Simulation summary

PW91 gives the (0 1 0) surface of SnGeO4 (Cmmm, #65) (d_slab = 6.6 Å) a surface ionization energy of 7.59 eV.
SCAN predicts that Al2PSb (P-4m2, #115) (at 2 GPa) has a calculated lowest direct band-gap energy E_dir of 0.930 eV.